Simulation summary

Q: What does DFT (r2SCAN) give for Zn$_{2}$MgS$_{3}$ (space group Cmc2$_{1}$, No. 36)?
A: The temperature coefficient of the valence band edge at 300 K (fixed lattice) is 0.26 meV/K, the zero-point renormalization of the valence band maximum at fixed lattice parameters is 77 meV and the phonon-induced shift of the valence band top at T = 300 K in a fixed cell is 128 meV.

Q: What does DFT (r2SCAN) give for ordered In$_{0.875}$Al$_{0.125}$As (space group F$\bar{4}$3m, No. 216)?
A: The slope of the CB edge energy vs. temperature at T = 300 K in a fixed cell is -0.05 meV/K, the zero-point shift ΔE$_{CBM}$ excluding lattice expansion is -9 meV and the CBM renormalization at 300 K without thermal expansion is -20 meV.